## K4TlCe3Se8 (R-3m, no. 166)
r²SCAN+rVV10 results
net magnetic moment: 2.32 μB/formula unit

## LiSi3P3 (Pmc21)
r2SCAN meta-GGA results
net magnetic moment: 0.00 μB/formula unit

## LaMoO4 (I41/amd, no. 141)
r²SCAN+rVV10 results
remark: another spin order may be lower
net magnetic moment: 1.00 μB/formula unit

## Be3Te2I2 (I-42d)
r²SCAN+rVV10 results
net magnetic moment: 0.00 μB/formula unit

## ThAuIn (P-62m, no. 189)
r2SCAN meta-GGA results
net magnetic moment: 0.00 μB/formula unit

## Ca2RuIrO6 (P21/c, no. 14)
r2SCAN meta-GGA results
remark: the magnetic order is undecided
net magnetic moment: 3.0 μB/formula unit

## FeCo7 (Fmmm, no. 69)
DFT (PBEsol) results
net magnetic moment: 13.67 μB/formula unit

## In4GeSb4 (I4/m)
r²SCAN+rVV10 results
net magnetic moment: 0.00 μB/formula unit

## YCr4B4 (Ccce, no. 68)
DFT (PBE) results
net magnetic moment: 0.00 μB/formula unit

## ZrMn6AlIn5 (P-6m2)
BEEF-vdW results
remark: another spin order may be lower
net magnetic moment: 16.95 μB/formula unit

## Mn3Sn (Pm-3n, no. 223)
r²SCAN+rVV10 results
remark: not the ground state
net magnetic moment: 11.30 μB/formula unit

## AgTaS3 (Cmcm, no. 63)
r2SCAN meta-GGA results
net magnetic moment: 0.00 μB/formula unit

## copper(I) bromide-IV (P4/nmm, no. 129)
r²SCAN+rVV10 results
net magnetic moment: 0.00 μB/formula unit

## SrV2(P2O7)2 (P-1, no. 2)
r²SCAN+U results
remark: the magnetic order is undecided
net magnetic moment: 4.00 μB/formula unit

## MgAuO2 (Cmmm, no. 65)
r2SCAN meta-GGA results
net magnetic moment: 0.00 μB/formula unit

## CaNi2Pt3 (P6/mmm, no. 191)
r2SCAN meta-GGA results
net magnetic moment: 0.00 μB/formula unit